## SiSeS in P21/c
vdW-DF3-opt2 results
net magnetization: 0.0 μB/atom

## CeSF in #129
r2SCAN results
net magnetization: 0.3 μB/atom